[r2SCAN+rVV10] C20H30N4O10 [P-1]: electron occupation of the 2p subshell per carbon atom = 2.6, DOS-weighted average of E − E_VBM over occupied C 2p states = -5.08 eV, electron occupation of the 1s subshell per hydrogen atom = 0.6, DOS-weighted average of E − E_VBM over occupied H 1s states = -5.19 eV, electron occupation of the 2p subshell per oxygen atom = 4.7, DOS-weighted average of E − E_VBM over occupied O 2p states = -3.42 eV
[r²SCAN] NbFeIrGa [F-43m]: electron occupation of the 4s subshell per gallium atom = 1.1, EF-referenced center of mass of the occupied Ga 4s partial DOS = -7.95 eV, electron occupation of the 4p subshell per gallium atom = 2.5, EF-referenced center of mass of the occupied Ga 4p partial DOS = -4.04 eV
[r2SCAN+rVV10] C12H8CuIN4 [P-1]: electron occupation of the 1s subshell per hydrogen atom = 0.6, DOS-weighted average of E − E_VBM over occupied H 1s states = -7.33 eV, electron occupation of the 5p subshell per iodine atom = 5.6, DOS-weighted average of E − E_VBM over occupied I 5p states = -2.33 eV
[r²SCAN] BaSrZn2In2 [P-3m1]: electron occupation of the 5p subshell per barium atom = 6.0, EF-referenced center of mass of the occupied Ba 5p partial DOS = -14.04 eV, electron occupation of the 3d subshell per zinc atom = 10, EF-referenced center of mass of the occupied Zn 3d partial DOS = -7.16 eV, electron occupation of the 5s subshell per indium atom = 1.6, EF-referenced center of mass of the occupied In 5s partial DOS = -5.30 eV
[r²SCAN] CuSbTe [P213]: electron occupation of the 5s subshell per tellurium atom = 1.9, EF-referenced center of mass of the occupied Te 5s partial DOS = -11.87 eV, electron occupation of the 5p subshell per tellurium atom = 4.3, EF-referenced center of mass of the occupied Te 5p partial DOS = -3.58 eV
[r²SCAN] Pt9Al2Sb [P4/mmm]: electron occupation of the 5d subshell per platinum atom = 9.0, EF-referenced center of mass of the occupied Pt 5d partial DOS = -3.68 eV, electron occupation of the 3p subshell per aluminum atom = 2.1, EF-referenced center of mass of the occupied Al 3p partial DOS = -5.22 eV, electron occupation of the 5s subshell per antimony atom = 1.7, EF-referenced center of mass of the occupied Sb 5s partial DOS = -10.35 eV
[r2SCAN+rVV10] La6Sn2NF [Fm-3m]: electron occupation of the 5d subshell per lanthanum atom = 2.0, EF-referenced center of mass of the occupied La 5d partial DOS = -1.84 eV, electron occupation of the 4f subshell per lanthanum atom = 0.2, EF-referenced center of mass of the occupied La 4f partial DOS = -1.73 eV, electron occupation of the 5s subshell per tin atom = 1.4, EF-referenced center of mass of the occupied Sn 5s partial DOS = -7.28 eV
[r²SCAN] SrMg6Sn6 [Immm]: electron occupation of the 5s subshell per tin atom = 1.7, EF-referenced center of mass of the occupied Sn 5s partial DOS = -7.31 eV, electron occupation of the 5p subshell per tin atom = 3.5, EF-referenced center of mass of the occupied Sn 5p partial DOS = -2.46 eV
[r²SCAN] Pd8SiSb2 [C2/m]: electron occupation of the 5p subshell per antimony atom = 3.2, EF-referenced center of mass of the occupied Sb 5p partial DOS = -4.58 eV
[r2SCAN+rVV10] La6BiSb5 [C2/m]: electron occupation of the 5d subshell per lanthanum atom = 1.9, electron occupation of the 4f subshell per lanthanum atom = 0.2, EF-referenced center of mass of the occupied La 4f partial DOS = -1.15 eV, electron occupation of the 6s subshell per bismuth atom = 1.6, EF-referenced center of mass of the occupied Bi 6s partial DOS = -10.12 eV, electron occupation of the 6p subshell per bismuth atom = 3.7
[r²SCAN] SrMgPt2Sn [I-4m2]: electron occupation of the 5d subshell per platinum atom = 9.3, EF-referenced center of mass of the occupied Pt 5d partial DOS = -3.32 eV, electron occupation of the 5s subshell per tin atom = 1.6, EF-referenced center of mass of the occupied Sn 5s partial DOS = -7.83 eV, electron occupation of the 5p subshell per tin atom = 3.2, EF-referenced center of mass of the occupied Sn 5p partial DOS = -3.49 eV
[r²SCAN] LiAc4RhO8 [Cmmm]: electron occupation of the 4d subshell per rhodium atom = 7.2, DOS-weighted average of E − E_VBM over occupied Rh 4d states = -2.96 eV, electron occupation of the 6d subshell per actinium atom = 1.1, DOS-weighted average of E − E_VBM over occupied Ac 6d states = -2.53 eV, electron occupation of the 5f subshell per actinium atom = 0.4, DOS-weighted average of E − E_VBM over occupied Ac 5f states = -1.91 eV